When AlTe [I4/mcm] is calculated with HSE06, the unit cell volume is 444.4 Å³, the number of atoms in the cell is 16 and the volume per atom is 27.78 Å³.
We ran r²SCAN+rVV10 on ThPd3Te4 [#223] and found that its unit-cell volume is 418.4 Å³ and its number of formula units Z is 2.
We ran r²SCAN+rVV10 on In2Eu3P4 [#58] and found that its unit cell volume is 446.0 Å³ and its number of formula units Z is 2.
We ran EAM (force field) on AuPt [#221] and found that its unit-cell volume is 34.13 Å³ and its number of atoms in the cell is 2.
We ran AM05 on rock-salt CaSe [#225] and found that its cell volume V (8 atoms) is 204.2 Å³.
We ran r²SCAN+SOC on Mo5W2 [#139] and found that its cell volume V is 220.1 Å³ and its number of formula units Z is 2.
We ran BEEF-vdW on Pb6CoLa [#123] and found that its unit cell volume is 250.4 Å³ and its number of formula units Z is 1.
We ran r²SCAN on CoMo4Ti [#12] and found that its cell volume (Z = 2) is 180.2 Å³ and its volume per atom is 15.02 Å³.
We ran PBEsol on AlZn2AgS4 [#121] and found that its conventional cell volume (Z = 2) is 319.2 Å³.
When RhNb [#51] is calculated with PET-OMAD-S (machine-learned potential), the unit cell volume is 184.1 Å³ and the number of formula units Z is 6.
When Al4BaO7 [#62] is calculated with r²SCAN, the unit cell volume is 648.5 Å³, the number of formula units Z is 4 and the volume per atom is 13.51 Å³.
We ran revTPSS on In2Ni6C [#225] and found that its volume of the unit cell (36 atoms) is 418.8 Å³.
We ran HSE06+D3(BJ) on Ca4O4BrCl3 [Cm] and found that its cell volume is 464.3 Å³ and its number of atoms in the cell is 24.
When Hg2CuTi-type CoMn2Ge is calculated with PBEsol (remark: doubtful), the unit cell volume is 180.2 Å³ and the number of formula units Z is 4.
We ran PET-MAD-S 1.6 (machine-learned potential) on NbTaMo2Si4 [Pmmm] and found that its cell volume (8 atoms) is 120.1 Å³.
We ran r²SCAN on Sr2Pd2Ag [C2/m] and found that its unit cell volume is 244.3 Å³, its number of formula units Z is 2 and its volume per atom is 24.43 Å³.